First-principles data

crystal, space group, theory, result
ReMoSe4, "P-6m2, no. 187", rev-vdW-DF2, conventional cell volume (Z = 1) 121.3 Å³
Mo3LiSe6, "P-3m1, no. 164", PBE+D3(BJ), conventional cell volume 183.3 Å³; number of formula units Z 1; volume per atom 18.33 Å³